First-principles data

magnesium hexafluorostannate (space group Fm-3m) by r2SCAN -> cell volume 489.0 Å³, number of formula units Z 4, volume per atom 15.28 Å³